Simulation summary

Se2S (C2) was studied in r2SCAN+rVV10, where its O2 uptake by weight in the first reaction step equals 16.8 %.
K3Sb2Te3 (R3) was studied in r2SCAN+rVV10, where its O2 uptake by weight in the first reaction step equals 3.2 %.